First-principles data

With PBEsol+DMFT, we obtain for LaNiSiN (No. 129) an electronic heat capacity coefficient of 4.432 mJ/(mol K²).

With r2SCAN+rVV10, we obtain for BaSrMgSe₃ (No. 62) a heat capacity Cv at 50 K of 63.6 J/(mol K), a heat capacity Cv at 100 K of 108.6 J/(mol K), a heat capacity Cv at 200 K of 135.6 J/(mol K), a heat capacity Cv at 298 K of 142.8 J/(mol K), a heat capacity Cv at 600 K of 148.2 J/(mol K) and a heat capacity Cv at 1000 K of 148.8 J/(mol K).

With r2SCAN, we obtain for Y₂RuAlC (No. 123) an E_above_hull of 95 meV per atom, a cohesive energy (E_coh) of 5.60 eV/atom, a DOS at EF of 0.45 per eV per atom, a bare Sommerfeld coefficient of 5.30 mJ/(mol K²) and a mass density of 5.53 g/cm³.

With r2SCAN+rVV10, we obtain for SrPdTe (No. 187) an E_above_hull of 83 meV per atom, a cohesive energy (E_coh) of 4.24 eV/atom, a DOS at EF of 0.11 per eV per atom, a bare Sommerfeld coefficient of 0.78 mJ/(mol K²), a mass density of 6.76 g/cm³ and a formation enthalpy with spin-orbit coupling of -1.267 eV/atom.

With r2SCAN, we obtain for Mg3PCl3 (Pm-3m) a lowest zone-centre optic mode frequency (negative when imaginary) of 100.5 cm^-1, a mean coefficient of linear thermal expansion at T = 300 K of 19.19 ppm/K, a thermodynamic Grüneisen parameter γth at 300 K of 1.772, a heat capacity Cp at 300 K of 166.25 J/(mol K) and a third-law entropy at 298.15 K of 213.85 J/(mol K).

With PBEsol+DMFT, we obtain for MnC4 (Pnnm) (on the lattice of MnB4) an electronic heat capacity coefficient of 20.780 mJ/(mol K²).

With PBEsol+DMFT, we obtain for CoIr₂PdGe₄ (No. 6) an electronic heat capacity coefficient of 7.152 mJ/(mol K²).

With PBEsol+DMFT, we obtain for In₃Ag₂Co₂Sb₃ (No. 156) (at 8 GPa) an electronic heat capacity coefficient of 14.01 mJ/(mol K²).

With PBEsol+DMFT, we obtain for SnVS₃Se (No. 156) (constrained to the SnTaS₃Se lattice) an electronic heat capacity coefficient of 49.518 mJ/(mol K²).

Calculations on Sc₄Pd₂CuZn (No. 166) with r2SCAN yield an E_above_hull of 11 meV per atom, a cohesive energy (E_coh) of 4.33 eV/atom, a DOS at EF of 0.61 per eV per atom, a bare Sommerfeld coefficient of 11.52 mJ/(mol K²) and a mass density of 6.08 g/cm³.

With PBEsol+DMFT, we obtain for Ni₃CuPt₂ (No. 12) an electronic heat capacity coefficient of 70.44 mJ/(mol K²).

With r2SCAN+rVV10, we obtain for LaCeAg₂Sb₄ (No. 99) an E_above_hull of 0.0 meV per atom, a cohesive energy (E_coh) of 4.09 eV/atom, a DOS at EF of 0.37 per eV per atom, a bare Sommerfeld coefficient of 7.04 mJ/(mol K²), a mass density of 7.88 g/cm³ and a formation enthalpy with spin-orbit coupling of -0.826 eV/atom.

Calculations on HfV2O5 (Cmcm) with PET-OMat, harmonic, at constant volume, on a structure that the potential relaxed and DFT didn't yield a constant-volume heat capacity CV at 298 K (MLIP, harmonic approximation) of 153.6 J/(mol K).

With PBEsol+DMFT, we obtain for HfTi₂ZrO (No. 123) an electronic heat capacity coefficient of 10.065 mJ/(mol K²).

With PBEsol+DMFT, we obtain for BaMnCoP₂ (No. 119) an electronic heat capacity coefficient of 9.490 mJ/(mol K²).

In experiments on TaB2 (P6/mmm), the standard entropy is 44.4 J/(mol K) (298 K). With PBEsol, we obtain for TaB2 (R-3m) a third-law entropy at 298.15 K of 48.99 J/(mol K).

Calculations on HfNiAl5 (P4/mmm) with PBEsol+DMFT yield an electronic heat capacity coefficient of 5.915 mJ/(mol K²).

With r2SCAN, we obtain for Ti₂Ta₂Ir (No. 139) an E_above_hull of 66 meV per atom, a cohesive energy (E_coh) of 6.90 eV/atom, a DOS at EF of 0.91 per eV per atom, a bare Sommerfeld coefficient of 10.70 mJ/(mol K²), a mass density of 13.18 g/cm³ and a formation enthalpy with spin-orbit coupling of -0.420 eV/atom.

Calculations on ScHfPt₂ (No. 63) with r2SCAN yield an E_above_hull of 33 meV per atom, a cohesive energy (E_coh) of 6.68 eV/atom, a DOS at EF of 0.50 per eV per atom, a bare Sommerfeld coefficient of 4.68 mJ/(mol K²), a mass density of 14.04 g/cm³ and a formation enthalpy with spin-orbit coupling of -1.225 eV/atom.

Calculations on Ti₃Mo₁₃ (No. 38) with r2SCAN yield an E_above_hull of 29 meV per atom, a cohesive energy (E_coh) of 5.55 eV/atom, a DOS at EF of 0.53 per eV per atom, a bare Sommerfeld coefficient of 20.2 mJ/(mol K²) and a mass density of 9.25 g/cm³.

Calculations on Rb₃Ce₂PaSe₆ (No. 12) with r2SCAN+rVV10 yield an E_above_hull of 18 meV per atom, a cohesive energy (E_coh) of 4.70 eV/atom, a DOS at EF of 0.54 per eV per atom, a bare Sommerfeld coefficient of 15.4 mJ/(mol K²), a mass density of 5.28 g/cm³ and a formation enthalpy with spin-orbit coupling of -1.845 eV/atom.

With r2SCAN, we obtain for MgGaRhO₄ (No. 74) a phonon contribution to the entropy (T = 50 K) of 3.5 J/(mol K), a phonon contribution to the entropy (T = 100 K) of 18.2 J/(mol K), a phonon contribution to the entropy (T = 200 K) of 62.3 J/(mol K), a phonon contribution to the entropy (T = 298 K) of 105.7 J/(mol K), a phonon contribution to the entropy (T = 600 K) of 207.9 J/(mol K) and a phonon contribution to the entropy (T = 1000 K) of 291.9 J/(mol K).

With PBEsol+DMFT, we obtain for Zr₃RuO (No. 63) an electronic heat capacity coefficient of 6.110 mJ/(mol K²).

Calculations on HfZr2NbS8 (I4/mmm) with PBEsol+DMFT yield an electronic heat capacity coefficient of 67.60 mJ/(mol K²).

Calculations on glassy Ge₃₂Se₃₅Te₃₃ with r2SCAN+rVV10 (remark: a learned potential made the glass) yield a S_vib(300 K) of 5.22 k_B per atom and a zero-point vibrational energy (ZPVE) of 24.6 meV per atom.

With r2SCAN, we obtain for MgIn₈Sn₂ (No. 123) a cohesive energy (E_coh) of 2.43 eV/atom, a DOS at EF of 0.44 per eV per atom, a bare Sommerfeld coefficient of 11.3 mJ/(mol K²), a mass density of 6.58 g/cm³ and a formation enthalpy with spin-orbit coupling of 0.060 eV/atom.

Calculations on Sr2Ga3Si (P-6m2) with r2SCAN yield an E_above_hull of 33 meV per atom, a cohesive energy (E_coh) of 3.37 eV/atom, a DOS at EF of 0.36 per eV per atom, a bare Sommerfeld coefficient of 5.16 mJ/(mol K²) and a mass density of 4.61 g/cm³.

With PBEsol+DMFT, we obtain for SrPdNiGa₅ (No. 44) (strained +6.75% in shear between [100] and [001]) an electronic heat capacity coefficient of 5.728 mJ/(mol K²).

Calculations on Ni₆IrPt (No. 123) with PBEsol+DMFT yield an electronic heat capacity coefficient of 66.040 mJ/(mol K²).

Calculations on AgRh₂Se₄ (No. 227) with r2SCAN yield an E_above_hull of 6 meV per atom, a cohesive energy (E_coh) of 3.85 eV/atom, a DOS at EF of 0.74 per eV per atom, a bare Sommerfeld coefficient of 12.18 mJ/(mol K²) and a mass density of 7.06 g/cm³.

Calculations on TbRuB₂ (No. 62) with r2SCAN yield an E_above_hull of 3 meV per atom, a DOS at EF of 0.65 per eV per atom, a bare Sommerfeld coefficient of 6.12 mJ/(mol K²) and a mass density of 9.37 g/cm³.

Calculations on Pd13In3 (Amm2) with r2SCAN yield an E_above_hull of 35 meV per atom, a cohesive energy (E_coh) of 4.13 eV/atom, a DOS at EF of 0.55 per eV per atom, a bare Sommerfeld coefficient of 20.5 mJ/(mol K²) and a mass density of 11.39 g/cm³.